SeOCl₄Br₂ (P1, #1) / optB86b-vdW / cell volume V (8 atoms): 233.0 Å³ / volume per atom: 29.12 Å³
pyrochlore V₂Lu₂O₇ (Fd3̄m, #227) / r2SCAN+U / conventional cell volume: 971.5 Å³ / number of formula units Z: 8 / volume per atom: 11.04 Å³
GaY₃Te₂ (C2/m, #12) / r2SCAN / cell volume V (Z = 4): 686.9 Å³
Zr2MnIr2NiAl2 (Fmm2) / PBEsol / volume of the conventional unit cell (64 atoms): 939.0 Å³ / volume per atom: 14.67 Å³
YSc₅N₆ (P2/m, #10) / r2SCAN / cell volume V (12 atoms): 143.2 Å³
CuCo (R3̄m, #166) / PBEsol / volume of the conventional unit cell (hexagonal axes, Z = 3): 65.23 Å³ / volume per atom: 10.87 Å³
Ba₃P₂S₈ (barium orthothiophosphate) (C2/c, #15) / r2SCAN+rVV10 / volume of the conventional unit cell: 1326 Å³ / number of atoms in the cell: 52
Na₅Cl₄Br (I4/mmm, #139) / PET-OMat-S (machine-learned potential) / conventional cell volume: 481.3 Å³ / number of formula units Z: 2 / volume per atom: 24.06 Å³
HfGa₂O₅ (P2₁/c, #14) / r2SCAN / volume of the unit cell: 331.8 Å³ / number of atoms in the cell: 32
Ca2PbBr6 (P-31m) / PET-OMat-S+D3(BJ) (machine-learned potential) / unit-cell volume (9 atoms): 301.2 Å³ / volume per atom: 33.47 Å³
Hg₂SeTe (P3m1, #156) / rev-vdW-DF2 / cell volume: 135.5 Å³ / number of formula units Z: 1
Lu2HfN3 (P-3m1) / SevenNet-l3i5 (machine-learned potential) / cell volume V (Z = 1): 75.91 Å³ / volume per atom: 12.65 Å³